Computed values

Q: What does DFT (r2SCAN) give for AlB2-type TiB2 (P6/mmm)?
A: The conventional cell volume (Z = 1) is 25.62 Å³ and the volume per atom is 8.540 Å³.

Q: What does r²SCAN+U give for LiHg2TiF6 (P-1, #2)?
A: The conventional cell volume (20 atoms) is 359.8 Å³.

Q: What does CHGNet 0.3.0 (machine-learned potential) give for MoTaO4 (P-42_1m, #113) (remark: doubtful: it relaxed to a cell whose proportions differ from the given one's by over 8%)?
A: The conventional cell volume is 149.4 Å³, the number of atoms in the cell is 12 and the volume per atom is 12.45 Å³.

Q: What does HSE06+D3 give for HfZr2TiS8 (Pm, #6)?
A: The conventional cell volume (12 atoms) is 266.0 Å³.

Q: What does DFT (r2SCAN) give for Hf2IrAl8 (P4/mmm, #123)?
A: The conventional cell volume (Z = 1) is 184.9 Å³ and the volume per atom is 16.81 Å³.

Q: What does DFT (PBE) give for Ag6InSn (P4/mmm, #123)?
A: The conventional cell volume (8 atoms) is 153.4 Å³.

Q: What does DFT (PBEsol) give for NaIn2 (P6_3/mmc, #194)?
A: The conventional cell volume is 154.6 Å³ and the number of atoms in the cell is 6.

Q: What does MACE-MPA-0 (machine-learned potential) give for InAl5N6 (Cm, #8)?
A: The conventional cell volume (Z = 2) is 275.0 Å³.

Q: What does r²SCAN+rVV10 give for Al2TiS4 (C2, #5)?
A: The conventional cell volume (Z = 16) is 1953 Å³ and the volume per atom is 17.44 Å³.

Task: estimate the DFT (r2SCAN) result for Sc3PtAl3Sn2 (P-62m, #189).
Answer: conventional cell volume 176.1 Å³ and number of atoms in the cell 9

Task: estimate the rigid-ion Morse (force field) result for Ba2SrTi3O9 (Cm, #8) (remark: doubtful).
Answer: conventional cell volume (30 atoms) 377.4 Å³

Q: What does r²SCANh give for antifluorite Na2Se (Fm-3m)?
A: The conventional cell volume (Z = 4) is 311.8 Å³.

Q: What does DFT (PBE) give for zirconium monotelluride (P-6m2, #187)?
A: The conventional cell volume is 48.24 Å³ and the number of formula units Z is 1.

Task: estimate the PET-OMat-S (machine-learned potential) result for zinc germanium nitride (P6_3/mmc, #194).
Answer: conventional cell volume (8 atoms) 110.4 Å³ and volume per atom 13.80 Å³

Task: estimate the DFT (r2SCAN) result for Co4BP (P-6, #174).
Answer: conventional cell volume (Z = 3) 173.9 Å³

Q: What does DFT (PBEsol) give for BaZnBe2O4 (P-62c, #190)?
A: The conventional cell volume (16 atoms) is 191.0 Å³.